{"formula": "Mg2NH", "sg": "R-3m", "xc": "r2SCAN meta-GGA", "softest optical mode frequency at q = 0 (negative if unstable) [cm^-1]": 297.3}
{"formula": "hexagonal Ta2SiC", "sg": "P63/mmc, No. 194", "xc": "MACE-MPA-0 (machine-learned potential)", "softest optical mode frequency at q = 0 (negative if unstable) [cm^-1]": 70.27}
{"formula": "tetragonal ordered InP0.2As0.8", "sg": "I-4m2, No. 119", "xc": "r2SCAN meta-GGA", "softest optical mode frequency at q = 0 (negative if unstable) [cm^-1]": 45.22, "average lattice thermal conductivity at 300 K [W/(m K)]": 23.20, "lattice thermal conductivity perpendicular to the c axis at 300 K [W/(m K)]": 25.62, "directionally averaged lattice thermal conductivity at 300 K without isotope scattering [W/(m K)]": 23.23, "lab value": "InP0.2As0.8 (alloy, F-43m): thermal conductivity = 0.15 W/(cm K) (polycrystal, 300 K, melt-grown)"}
{"formula": "hexagonal NaCdSb", "sg": "P63/mmc, No. 194", "xc": "GGA-PBEsol", "softest optical mode frequency at q = 0 (negative if unstable) [cm^-1]": -68.95}
{"formula": "CsRbTe2", "sg": "Pmc21", "xc": "r2SCAN meta-GGA", "softest optical mode frequency at q = 0 (negative if unstable) [cm^-1]": 25.99}
{"formula": "scheelite YNbO4", "case": "+2.4% biaxial strain parallel to (001)", "xc": "r2SCAN meta-GGA", "softest optical mode frequency at q = 0 (negative if unstable) [cm^-1]": 121.2, "mean electronic dielectric constant ε∞": 4.376, "isotropically averaged refractive index n(λ → ∞)": 2.092, "signed birefringence (nε − nω)": -0.080}
{"formula": "orthorhombic HfRhNiCu", "sg": "Pmmm, No. 47", "case": "-1.6% biaxial strain parallel to (001)", "xc": "GAM", "softest optical mode frequency at q = 0 (negative if unstable) [cm^-1]": 132.2}
{"formula": "rhombohedral La2AsTe", "sg": "R-3m, No. 166", "case": "+1% biaxial strain parallel to (11-20)", "xc": "DFT-LDA", "softest optical mode frequency at q = 0 (negative if unstable) [cm^-1]": 99.77}
{"formula": "orthorhombic Ta3MoGeP3", "sg": "Amm2, No. 38", "xc": "PET-OMAD-S (machine-learned potential)", "softest optical mode frequency at q = 0 (negative if unstable) [cm^-1]": 93.86}
{"formula": "GaAlP2", "sg": "R3m", "xc": "PET-OMat-S (machine-learned potential)", "softest optical mode frequency at q = 0 (negative if unstable) [cm^-1]": 69.72}
{"formula": "orthorhombic V5Ni", "sg": "Cmmm, No. 65", "case": "constrained to the V5Pt lattice", "xc": "HSE06 hybrid DFT", "softest optical mode frequency at q = 0 (negative if unstable) [cm^-1]": 111.2}
{"formula": "tetragonal Ba2HfSe4", "sg": "I4/mmm, No. 139", "case": "+0.5% biaxial strain parallel to (001)", "xc": "PET-OMAD-S+D3(BJ) (machine-learned potential)", "softest optical mode frequency at q = 0 (negative if unstable) [cm^-1]": 32.52}
{"formula": "tetragonal CaInN", "sg": "P4/nmm, No. 129", "xc": "PET-MAD-S 1.6 (machine-learned potential)", "softest optical mode frequency at q = 0 (negative if unstable) [cm^-1]": 101.0}
{"formula": "cubic YGdAl4", "sg": "F-43m, No. 216", "xc": "HSE06 hybrid DFT", "softest optical mode frequency at q = 0 (negative if unstable) [cm^-1]": 132.6}
{"formula": "monoclinic Cu2ZnSiS2Te2", "sg": "C2, No. 5", "case": "+0.75% biaxial strain parallel to (001)", "xc": "PET-MAD-S 1.6 (machine-learned potential)", "softest optical mode frequency at q = 0 (negative if unstable) [cm^-1]": 71.64}
{"formula": "tetragonal ordered Ca0.25Sr0.75S", "sg": "P4/mmm, No. 123", "xc": "r2SCAN meta-GGA", "softest optical mode frequency at q = 0 (negative if unstable) [cm^-1]": 65.25, "mean electronic dielectric constant ε∞": 4.346, "isotropically averaged refractive index n(λ → ∞)": 2.085, "signed birefringence (nε − nω)": 0.001}
{"formula": "orthorhombic Ta2NbWRu2", "sg": "Cmmm, No. 65", "xc": "GGA-PBEsol", "softest optical mode frequency at q = 0 (negative if unstable) [cm^-1]": 101.5}
{"formula": "hexagonal BaO", "sg": "P63/mmc, No. 194", "xc": "r2SCAN meta-GGA", "softest optical mode frequency at q = 0 (negative if unstable) [cm^-1]": 78.32}
{"formula": "trigonal Na3F2Cl", "sg": "P-3m1, No. 164", "xc": "PET-MAD-S 1.6 (machine-learned potential)", "softest optical mode frequency at q = 0 (negative if unstable) [cm^-1]": 114.0}
{"formula": "monoclinic Nb3C2", "sg": "C2/m, No. 12", "xc": "GGA-PBEsol", "softest optical mode frequency at q = 0 (negative if unstable) [cm^-1]": 167.4, "λ": 0.445, "electronic MFP λe (T = 300 K) [nm]": 4.633}
{"formula": "orthorhombic ordered Nb0.5Ta0.5WSi", "sg": "Fmm2, No. 42", "xc": "HSE06 hybrid DFT", "softest optical mode frequency at q = 0 (negative if unstable) [cm^-1]": 85.04}
{"formula": "tetragonal Zr4GaSi", "sg": "I422, No. 97", "xc": "HSE06 hybrid DFT", "softest optical mode frequency at q = 0 (negative if unstable) [cm^-1]": 110.5}
{"formula": "rhombohedral Ba2Cd3Ge", "sg": "R-3m, No. 166", "xc": "GGA-PBEsol", "softest optical mode frequency at q = 0 (negative if unstable) [cm^-1]": 51.70}
{"formula": "tetragonal VGaFe2", "sg": "P4/mmm, No. 123", "case": "constrained to the VGaRu2 lattice", "xc": "GGA-PBEsol", "remark": "doubtful", "softest optical mode frequency at q = 0 (negative if unstable) [cm^-1]": 37.07}
{"formula": "orthorhombic W3Mn", "sg": "Cmmm, No. 65", "xc": "GGA-PBEsol", "softest optical mode frequency at q = 0 (negative if unstable) [cm^-1]": 86.92}
{"formula": "PbSi3Ge4", "sg": "R3m", "xc": "r2SCAN meta-GGA", "softest optical mode frequency at q = 0 (negative if unstable) [cm^-1]": 35.91}
{"formula": "orthorhombic Mg3AlSn4", "sg": "Pmmm, No. 47", "xc": "PET-MAD-S 1.6 (machine-learned potential)", "softest optical mode frequency at q = 0 (negative if unstable) [cm^-1]": 25.02}
{"formula": "CsMg4P2As", "sg": "P4/mmm", "xc": "optB88-vdW", "softest optical mode frequency at q = 0 (negative if unstable) [cm^-1]": 45.30}
{"formula": "MnPd2PtO6", "sg": "Cmmm", "case": "+1.5% biaxial strain in the (001) plane", "xc": "GGA-PBEsol", "softest optical mode frequency at q = 0 (negative if unstable) [cm^-1]": -108.6}
{"formula": "cubic ZrRhCoAl", "sg": "F-43m, No. 216", "xc": "GGA-PBEsol", "remark": "not the ground state", "softest optical mode frequency at q = 0 (negative if unstable) [cm^-1]": 171.3}
{"formula": "monoclinic NaSr2LaSe4", "sg": "P2/m, No. 10", "case": "-1% biaxial strain parallel to (001)", "xc": "GGA-PBEsol", "softest optical mode frequency at q = 0 (negative if unstable) [cm^-1]": 61.62, "mean electronic dielectric constant ε∞": 5.920, "isotropically averaged refractive index n(λ → ∞)": 2.433}
{"formula": "zinc blende ZnS", "case": "uniaxial strain ε = -2% along [001]", "xc": "r2SCAN+D4", "softest optical mode frequency at q = 0 (negative if unstable) [cm^-1]": 278.2, "mean electronic dielectric constant ε∞": 5.437, "isotropically averaged refractive index n(λ → ∞)": 2.332, "signed birefringence (nε − nω)": -0.022, "lab value": "unstrained ZnS (cubic, F-43m): electronic permittivity = 5.13, refractive index = 2.4 (at 632 nm, 298 K); unstrained ZnS (wurtzite, P63mc): size of the birefringence = 0.02"}